Simulation summary

trigonal YInSe3 (P3m1) was studied in r²SCAN+rVV10 and r²SCAN, where its max. longitudinal piezo coefficient e equals 0.71 C m⁻², its piezoelectric coefficient d_33 maximized over crystal orientation equals 18.0 pC/N, its highest piezoelectric d constant for shear deformation equals 15.2 pC/N, its absolute value of the hydrostatic piezoelectric modulus d_h equals 15.2 pC/N, its largest longitudinal open-circuit electric field per unit uniaxial stress equals 198 mV m/N and its largest squared thickness coupling factor equals 13.1 %.

Within r2SCAN, Hf3Pd3Al2 (P63/mcm) is found to have a spectral reflectance R(λ) at 450 nm of 53 %, a spectral reflectance R(λ) at 550 nm of 56 %, a spectral reflectance R(λ) at 633 nm of 51 % and a spectral reflectance R(λ) at 650 nm of 51 %.